Computed values

Within r2SCAN, triclinic Ca2ZrTiGe2O10 (P-1) is found to have a B/G of 1.88, a speed of longitudinal sound waves of 6.86 km/s, a shear sound velocity of 3.83 km/s, an average sound velocity of 4.26 km/s, a Debye temperature θD of 545 K and a κ_min of 1.5 W m⁻¹ K⁻¹.

monoclinic Rb3KHg2Pb2 (Pm) was studied in WC, where its volume per atom equals 39.0 Å3/atom.